Computed values

Calculations on 2H-AuAlO2 [P6_3/mmc] with HSE06+D3 yield a net moment per formula unit of 0.00 μB. With r2SCAN, we obtain for Ba3P2F4 [C222] a net moment per formula unit of 0.00 μB. Calculations on CdNiO2 [R-3m] with PBE yield a net moment per formula unit of 0.00 μB. Calculations on La2InGe2 [P4/mbm] with PBE yield a net moment per formula unit of 0.00 μB. Calculations on Ga2MoO6 [P4_2/mnm] with r²SCAN+rVV10 yield a net moment per formula unit of 0.00 μB. Calculations on Pb2NiMoO6 [I4/m] with PBE+U yield a net moment per formula unit of 0.00 μB. Calculations on La2HfO5 [Pnma] with r2SCAN yield a net moment per formula unit of 0.00 μB. With r2SCAN, we obtain for CuAsO4 [I4_1md] a net moment per formula unit of 0.00 μB. With r²SCAN+U, we obtain for La2CoGaO6 [P4/m] a net moment per formula unit of 0.00 μB. Calculations on YAlCO [P6_3mc] with r2SCAN yield a net moment per formula unit of 0.00 μB. With r²SCAN+U, we obtain for LiMn2(PO4)2·2H2O [P1] a net moment per formula unit of 0.00 μB. With r2SCAN, we obtain for FeGe16Si6O44(PO4) [P1] (remark: the magnetic order is undecided) a net moment per formula unit of 5.00 μB.